Co2Mg2Si in P4/mbm, no. 127 by r2SCAN with spin–orbit coupling -> magnetocrystalline anisotropy K 0.089 MJ/m³, MAE 0.020 meV per magnetic atom
Pt12Pd3Ru in P4/mmm, no. 123 by r2SCAN with spin–orbit coupling -> magnetocrystalline anisotropy K -1.80 MJ/m³, MAE -2.7 meV per magnetic atom, spin-only magnetisation 0.24 T
Ga2Fe3 in R-3m, no. 166 by r2SCAN with spin–orbit coupling -> magnetocrystalline anisotropy K 0.31 MJ/m³, MAE 0.041 meV per magnetic atom, magnetic anisotropy field HK 0.56 T, hardness parameter κ 0.45, theoretical limit of the magnetic energy product (BH)_max 372 kJ/m³, spin-only magnetisation 1.40 T
Ni3CoFe2 in Cmmm, no. 65 by r2SCAN with spin–orbit coupling -> magnetocrystalline anisotropy K 0.27 MJ/m³, MAE 0.019 meV per magnetic atom, magnetic anisotropy field HK 0.39 T, hardness parameter κ 0.34, theoretical limit of the magnetic energy product (BH)_max 422 kJ/m³, spin-only magnetisation 1.74 T